compound & symmetry & system & functional & result \\
\hline
MnPdCu6 & P-6m2 & - & DFT-r2SCAN & electrons per atom (filled shells, Mn 3d) 5.5; band centre from the Fermi level (filled shells, Mn 3d) -3.53 eV; electrons per atom (filled shells, Pd 4d) 9.5; band centre from the Fermi level (filled shells, Pd 4d) -3.20 eV; electrons per atom (filled shells, Cu 3d) 9.8; band centre from the Fermi level (filled shells, Cu 3d) -2.98 eV \\
Nb5Cr4Al & P4/mmm & neutral Al-on-Nb antisite (8-fold site), 40-atom cell & DFT-r2SCAN & mean outward shift of the defect site's first shell of neighbours 0.018 Å; largest shift of a host atom 0.075 Å \\
triclinic Ca$_{2}$AlTiSi$_{2}$O$_{9}$F & P1, No. 1 & at T = 600 K & DFT-r2SCAN & lattice thermal conductivity (a) 2.7 W/(m K); lattice thermal conductivity (b) 2.5 W/(m K); lattice thermal conductivity (c) 1.9 W/(m K) \\
tetragonal Nb$_{2}$NiRuSn$_{2}$ & I$\bar{4}$2d, No. 122 & at T = 600 K & DFT-r2SCAN & lattice thermal conductivity 6.5 W/(m K); isotopically pure lattice thermal conductivity 6.5 W/(m K); lattice thermal conductivity in 100 nm grains 4.5 W/(m K); lattice thermal diffusivity 3.0 mm²/s; isochoric heat capacity 2.18 MJ/(m³ K); heat capacity weighted anharmonic linewidth percent of frequency 1.3 \\